{"formula": "Rb₂WBr₆", "sg": "C2/m, monoclinic", "xc": "r2SCAN+U+rVV10", "total magnetic moment per formula unit [μB]": 0.00}
{"formula": "Pb₂MnZnO₄", "sg": "P4/mmm, tetragonal", "xc": "vdW-DF-C09", "remark": "not the ground state", "total magnetic moment [μB/formula unit]": 0.00}
{"formula": "SrZnCl₄", "sg": "I4₁/a, tetragonal", "xc": "r2SCAN", "net magnetic moment [μB per formula unit]": 0.00}
{"formula": "Sr₃Y₄O₉", "sg": "R3, rhombohedral", "xc": "r2SCAN+rVV10", "net moment per formula unit [μB]": 0.00}
{"formula": "Y4CrOS6", "sg": "Pmn21", "xc": "r2SCAN", "total magnetic moment [μB/formula unit]": 0.00}
{"formula": "FeCo₂Pd₅", "sg": "Pm, monoclinic", "xc": "PBEsol", "remark": "another spin order may be lower", "net magnetic moment [μB per formula unit]": 8.21}
{"formula": "Au4MoO4", "sg": "P-42m", "xc": "r2SCAN", "net magnetic moment [μB/formula unit]": 0.00}
{"formula": "SrZnSi2", "sg": "Cmcm", "xc": "r2SCAN+rVV10", "magnetic moment [μB per formula unit]": 0.00}